Q: What does r2SCAN+rVV10 give for amorphous Hf80Lu20 oxynitride with 50% N (remark: a learned potential made the glass)?
A: The harmonic specific heat at 500 K is 0.281 J/g·K and the harmonic specific heat at 600 K is 0.290 J/g·K.

Task: estimate the DFT-r2SCAN result for glassy tungsten-aluminum-zirconium (58 at.% W, 21 at.% Al and 21 at.% Zr) (remark: a learned potential made the glass).
Answer: harmonic specific heat at 500 K 0.185 J/g·K and harmonic specific heat at 600 K 0.186 J/g·K

Q: What does r2SCAN+rVV10 give for Hf16.7Al16La1.8Si1.8O63.7 glass (remark: a learned potential made the glass)?
A: The harmonic specific heat at 100 K is 0.138 J/g·K, the harmonic specific heat at 150 K is 0.215 J/g·K, the harmonic specific heat at 200 K is 0.281 J/g·K, the harmonic specific heat at 250 K is 0.332 J/g·K, the harmonic specific heat at 300 K is 0.372 J/g·K and the harmonic specific heat at 400 K is 0.424 J/g·K.

Task: estimate the DFT-r2SCAN result for glassy iron-nickel-phosphorus (69 at.% Fe, 17 at.% Ni and 14 at.% P) (remark: a learned potential made the glass; some cells are partly ordered).
Answer: harmonic specific heat at 500 K 0.456 J/g·K and harmonic specific heat at 600 K 0.461 J/g·K

Q: What does DFT-r2SCAN give for glassy zirconium-niobium (54 at.% Zr and 46 at.% Nb) (remark: a learned potential made the glass; some cells are partly ordered)?
A: The harmonic specific heat at 500 K is 0.267 J/g·K and the harmonic specific heat at 600 K is 0.268 J/g·K.

Q: What does DFT-r2SCAN give for amorphous Fe69Nb18B13 (remark: a learned potential made the glass)?
A: The harmonic specific heat at 100 K is 0.221 J/g·K, the harmonic specific heat at 150 K is 0.302 J/g·K, the harmonic specific heat at 200 K is 0.348 J/g·K, the harmonic specific heat at 250 K is 0.376 J/g·K, the harmonic specific heat at 300 K is 0.393 J/g·K and the harmonic specific heat at 400 K is 0.413 J/g·K.

Q: What does r2SCAN+rVV10 give for Si:H glass (50 at.% H, 2.073 g/cm3) (remark: a learned potential made the glass)?
A: The harmonic specific heat at 100 K is 0.341 J/g·K, the harmonic specific heat at 150 K is 0.528 J/g·K, the harmonic specific heat at 200 K is 0.700 J/g·K, the harmonic specific heat at 250 K is 0.844 J/g·K, the harmonic specific heat at 300 K is 0.958 J/g·K and the harmonic specific heat at 400 K is 1.12 J/g·K.

Q: What does r2SCAN+rVV10 give for Al26Si13.2B2.1O39.4N19.4 glass (remark: a learned potential made the glass)?
A: The harmonic specific heat at 100 K is 0.215 J/g·K, the harmonic specific heat at 150 K is 0.381 J/g·K, the harmonic specific heat at 200 K is 0.530 J/g·K, the harmonic specific heat at 250 K is 0.656 J/g·K, the harmonic specific heat at 300 K is 0.759 J/g·K and the harmonic specific heat at 400 K is 0.908 J/g·K.

Q: What does r2SCAN+rVV10 give for amorphous Sb54Se46 (remark: a learned potential made the glass)?
A: The harmonic specific heat at 100 K is 0.194 J/g·K, the harmonic specific heat at 150 K is 0.218 J/g·K, the harmonic specific heat at 200 K is 0.229 J/g·K, the harmonic specific heat at 250 K is 0.234 J/g·K, the harmonic specific heat at 300 K is 0.237 J/g·K and the harmonic specific heat at 400 K is 0.240 J/g·K.

Q: What does r2SCAN+rVV10 give for SiBN:H glass (60 at.% Si, 11 at.% B, 21 at.% N and 8 at.% H, 2.279 g/cm3) (remark: a learned potential made the glass; the alloy has partly unmixed)?
A: The harmonic specific heat at 500 K is 0.966 J/g·K and the harmonic specific heat at 600 K is 1.02 J/g·K.

Task: estimate the r2SCAN+rVV10 result for amorphous Ta48Hf26Al15Nb11 oxide (remark: a learned potential made the glass).
Answer: harmonic specific heat at 100 K 0.136 J/g·K, harmonic specific heat at 150 K 0.201 J/g·K, harmonic specific heat at 200 K 0.252 J/g·K, harmonic specific heat at 250 K 0.291 J/g·K, harmonic specific heat at 300 K 0.321 J/g·K and harmonic specific heat at 400 K 0.361 J/g·K

Q: What does r2SCAN+rVV10 give for Zr17.2Ta9.7Nb2.2Ti2.2O68.7 glass (remark: a learned potential made the glass)?
A: The harmonic specific heat at 100 K is 0.156 J/g·K, the harmonic specific heat at 150 K is 0.241 J/g·K, the harmonic specific heat at 200 K is 0.307 J/g·K, the harmonic specific heat at 250 K is 0.356 J/g·K, the harmonic specific heat at 300 K is 0.392 J/g·K and the harmonic specific heat at 400 K is 0.439 J/g·K.

Task: estimate the r2SCAN+rVV10 result for germanium-antimony-tellurium glass (8 at.% Ge, 36 at.% Sb and 56 at.% Te) (remark: a learned potential made the glass).
Answer: harmonic specific heat at 100 K 0.172 J/g·K, harmonic specific heat at 150 K 0.189 J/g·K, harmonic specific heat at 200 K 0.196 J/g·K, harmonic specific heat at 250 K 0.200 J/g·K, harmonic specific heat at 300 K 0.201 J/g·K and harmonic specific heat at 400 K 0.203 J/g·K

Q: What does r2SCAN+rVV10 give for BN:H glass (39 at.% B, 26 at.% N and 35 at.% H, 2.630 g/cm3) (remark: a learned potential made the glass; the glass is under strong stress)?
A: The harmonic specific heat at 500 K is 1.62 J/g·K and the harmonic specific heat at 600 K is 1.86 J/g·K.

Q: What does r2SCAN+rVV10 give for Si22.8Al6P4.7O66.4 glass (remark: a learned potential made the glass)?
A: The harmonic specific heat at 100 K is 0.264 J/g·K, the harmonic specific heat at 150 K is 0.415 J/g·K, the harmonic specific heat at 200 K is 0.542 J/g·K, the harmonic specific heat at 250 K is 0.649 J/g·K, the harmonic specific heat at 300 K is 0.739 J/g·K and the harmonic specific heat at 400 K is 0.877 J/g·K.

Q: What does r2SCAN+rVV10 give for amorphous Hf61Ta39 oxide (remark: a learned potential made the glass)?
A: The harmonic specific heat at 500 K is 0.329 J/g·K and the harmonic specific heat at 600 K is 0.340 J/g·K.

Task: estimate the DFT-r2SCAN result for glassy cobalt-iron-silicon-boron (60 at.% Co, 19 at.% Fe, 5 at.% Si and 16 at.% B) (remark: a learned potential made the glass).
Answer: harmonic specific heat at 100 K 0.228 J/g·K, harmonic specific heat at 150 K 0.325 J/g·K, harmonic specific heat at 200 K 0.382 J/g·K, harmonic specific heat at 250 K 0.418 J/g·K, harmonic specific heat at 300 K 0.441 J/g·K and harmonic specific heat at 400 K 0.467 J/g·K

Q: What does r2SCAN+rVV10 give for Hf30.3Al5.3O56N8.4 glass (remark: a learned potential made the glass)?
A: The harmonic specific heat at 500 K is 0.337 J/g·K and the harmonic specific heat at 600 K is 0.349 J/g·K.

Task: estimate the r2SCAN+rVV10 result for amorphous Zn64Sn29Ga7 oxide (remark: a learned potential made the glass).
Answer: harmonic specific heat at 100 K 0.203 J/g·K, harmonic specific heat at 150 K 0.292 J/g·K, harmonic specific heat at 200 K 0.359 J/g·K, harmonic specific heat at 250 K 0.409 J/g·K, harmonic specific heat at 300 K 0.444 J/g·K and harmonic specific heat at 400 K 0.489 J/g·K

Task: estimate the r2SCAN+rVV10 result for Hf18.2Lu10.2La8O63.6 glass (remark: a learned potential made the glass).
Answer: harmonic specific heat at 500 K 0.318 J/g·K and harmonic specific heat at 600 K 0.326 J/g·K

Q: What does r2SCAN+rVV10 give for antimony-tellurium-selenium glass (8 at.% Sb, 82 at.% Te and 10 at.% Se) (remark: a learned potential made the glass)?
A: The harmonic specific heat at 500 K is 0.202 J/g·K and the harmonic specific heat at 600 K is 0.203 J/g·K.

Q: What does r2SCAN+rVV10 give for Si22.4La13.1O64.5 glass (remark: a learned potential made the glass)?
A: The harmonic specific heat at 100 K is 0.206 J/g·K, the harmonic specific heat at 150 K is 0.299 J/g·K, the harmonic specific heat at 200 K is 0.373 J/g·K, the harmonic specific heat at 250 K is 0.432 J/g·K, the harmonic specific heat at 300 K is 0.480 J/g·K and the harmonic specific heat at 400 K is 0.549 J/g·K.

Task: estimate the r2SCAN+rVV10 result for Sn20In13.9Si1.8O64.3 glass (remark: a learned potential made the glass).
Answer: harmonic specific heat at 500 K 0.441 J/g·K and harmonic specific heat at 600 K 0.456 J/g·K

Task: estimate the r2SCAN+rVV10 result for amorphous Si50Te50 oxide (remark: a learned potential made the glass).
Answer: harmonic specific heat at 500 K 0.574 J/g·K and harmonic specific heat at 600 K 0.601 J/g·K

Task: estimate the DFT-r2SCAN result for glassy iron-cobalt-boron (84 at.% Fe, 6 at.% Co and 10 at.% B) (remark: a learned potential made the glass).
Answer: harmonic specific heat at 500 K 0.464 J/g·K and harmonic specific heat at 600 K 0.470 J/g·K

Q: What does r2SCAN+rVV10 give for germanium-antimony-sulfur glass (35 at.% Ge, 32 at.% Sb and 33 at.% S) (remark: a learned potential made the glass)?
A: The harmonic specific heat at 500 K is 0.324 J/g·K and the harmonic specific heat at 600 K is 0.327 J/g·K.

Q: What does r2SCAN+rVV10 give for amorphous Si59Sr33Ca8 oxide (remark: a learned potential made the glass)?
A: The harmonic specific heat at 100 K is 0.255 J/g·K, the harmonic specific heat at 150 K is 0.369 J/g·K, the harmonic specific heat at 200 K is 0.458 J/g·K, the harmonic specific heat at 250 K is 0.529 J/g·K, the harmonic specific heat at 300 K is 0.586 J/g·K and the harmonic specific heat at 400 K is 0.670 J/g·K.

Q: What does DFT-r2SCAN give for glassy Ni5Ta3B2 (remark: a learned potential made the glass)?
A: The harmonic specific heat at 100 K is 0.146 J/g·K, the harmonic specific heat at 150 K is 0.194 J/g·K, the harmonic specific heat at 200 K is 0.223 J/g·K, the harmonic specific heat at 250 K is 0.241 J/g·K, the harmonic specific heat at 300 K is 0.253 J/g·K and the harmonic specific heat at 400 K is 0.267 J/g·K.

Task: estimate the r2SCAN+rVV10 result for C:H glass (20 at.% H, 2.310 g/cm3) (remark: a learned potential made the glass).
Answer: harmonic specific heat at 100 K 0.122 J/g·K, harmonic specific heat at 150 K 0.268 J/g·K, harmonic specific heat at 200 K 0.438 J/g·K, harmonic specific heat at 250 K 0.618 J/g·K, harmonic specific heat at 300 K 0.796 J/g·K and harmonic specific heat at 400 K 1.12 J/g·K

Q: What does r2SCAN+rVV10 give for germanium-antimony-tellurium-selenium glass (8 at.% Ge, 27 at.% Sb, 8 at.% Te and 57 at.% Se) (remark: a learned potential made the glass)?
A: The harmonic specific heat at 500 K is 0.262 J/g·K and the harmonic specific heat at 600 K is 0.263 J/g·K.

Task: estimate the r2SCAN+rVV10 result for germanium-selenium glass (7 at.% Ge and 93 at.% Se) (remark: a learned potential made the glass).
Answer: harmonic specific heat at 500 K 0.312 J/g·K and harmonic specific heat at 600 K 0.314 J/g·K

Task: estimate the DFT-r2SCAN result for glassy zirconium-titanium (63 at.% Zr and 37 at.% Ti) (remark: a learned potential made the glass; some cells are partly ordered).
Answer: harmonic specific heat at 500 K 0.326 J/g·K and harmonic specific heat at 600 K 0.328 J/g·K